r2SCAN with HSE06 band edges predicts that a cerium atom occupying a terbium lattice site (CeTb) in B1 O9 Tb3 W1 in P6_3 (remark: further charges may be stable) has an emission bandwidth at room temperature for hole capture by a center of charge 0 of 0.57 eV.

r2SCAN with HSE06 band edges predicts that Na on Ca's site in CaCN2 in R-3m (remark: further charges may be stable) has a luminescence band width at room temperature for capture of an electron by the defect with charge 0 of 0.55 eV.

r2SCAN with HSE06 band edges gives a silicon atom occupying a nitrogen lattice site (SiN) in alpha-phosphorus(V) nitride in C2/c (site 8f at 0.14 0.36 0.9) a luminescence band width at room temperature for capture of an electron by the defect with charge 0 of 0.65 eV.

r2SCAN with HSE06 band edges predicts that a zirconium atom occupying a scandium lattice site (Zr_Sc) in scandium orthovanadate (ScVO4) in Cmcm (remark: further charges may be stable) has an emission bandwidth at room temperature for hole capture by a center of charge 0 of 0.74 eV.